ordered In0.375Ga0.625P (R3m) by PBE0-1/3+SOC -> calculated band gap 2.84 eV
ordered In3SbSe1.5S0.5 (Amm2) by DFT (r2SCAN) -> calculated band gap 0.00 eV
AgInMg2S4 (I-42m) by hybrid DFT (HSE06) -> calculated band gap 2.82 eV
Ir6Al2B (Fm-3m) by hybrid DFT (HSE06) -> calculated band gap 0.00 eV
lithium nitrate (R-3c) by GW (G0W0@r2SCAN) -> calculated band gap 7.31 eV
CdClK4O15V5 (P4) by hybrid DFT (HSE06) -> calculated band gap 3.54 eV
BO2TeY (Cmc2_1) by hybrid DFT (HSE06) -> calculated band gap 2.07 eV
ordered Hf0.75Ti0.25S0.5Se1.5 (C2), 2D sheet, 2-layer-thick film by TASK -> calculated band gap 0.84 eV
Cs2LiTlCl6 (Fm-3m) by hybrid DFT (HSE06) -> calculated band gap 2.89 eV
B2BaCdO5 (C2) by DFT (r2SCAN) -> calculated band gap 3.38 eV
Zn2S3 (I41/amd) by r2SCAN+rVV10 -> calculated band gap 1.13 eV
Ge2MnSc2 (100) (P4/mbm), t_film = 6.5 Å by DFT (r2SCAN) (remark: not the ground state) -> calculated band gap 0.00 eV